DFT results

Task: estimate the PET-OMAD-S (machine-learned potential) result for ordered Cs0.5K0.5H (space group P4/mmm) (remark: doubtful: the cell and its end members may not have kept one structure).
Answer: energy of mixing from KH and CsH in the Fm-3m structure 32.18 meV/atom